DFT results

* BiSbAsTe₃SI (R3m, No. 160): rev-vdW-DF2 net spin moment 0.00 μB per atom
* Lu₂MoO₅ (I4/m, No. 87): DFT (r2SCAN) net spin moment 0.00 μB per atom
* MnVF6 (R-3): DFT (PBEsol) net spin moment 0.75 μB per atom
* ZrTiO₃ (P2₁, No. 4): r²SCAN+U net spin moment 0.00 μB per atom
* Sc₂MoN (P2₁/m, No. 11): DFT (r2SCAN) net spin moment 0.00 μB per atom
* CrCo₂InC (P4/mmm, No. 123): DFT (r2SCAN) net spin moment 0.82 μB per atom
* TaFePtPd (I-4m2), -1% biaxial strain in the (001) plane: HSEsol net spin moment 0.54 μB per atom
* La₄Au (C2/m, No. 12): DFT (PBEsol) net spin moment 0.00 μB per atom